Calculated properties

We ran r2SCAN on KCr3Ir2S8 in #12 and found that its crystal density is 5.26 g/cm³, its E_hull (compound itself excluded from the hull) is 49 meV atom⁻¹ and its E_coh is 4.41 eV/atom.
We ran PET-OMat-S (machine-learned potential) on W4MoC5 in #187 and found that its lowest zone-centre optic mode frequency (negative when imaginary) is 89.48 cm⁻¹.